Calculated properties

Mn3Pt in P-4m2, tetragonal (double counting: fixed, kelvin: 600) was studied in PBEsol+DMFT at 600 K with a fixed double counting, where its share of the density of states projected onto magnetic ions at the poorer gap edge in dynamical mean-field theory (0 if there is no gap or a wide band sets it) equals 0.00 % and its mean persistent Mn moment (DMFT) equals 3.60 μ_B.

Fe2Ga3Mn4 in P-3m1, trigonal was studied in PBEsol+DMFT at 600 K with a fixed double counting, where its share of the density of states projected onto magnetic ions at the poorer gap edge in dynamical mean-field theory (0 if there is no gap or a wide band sets it) equals 0.00 % and its mean persistent Mn moment (DMFT) equals 2.95 μ_B.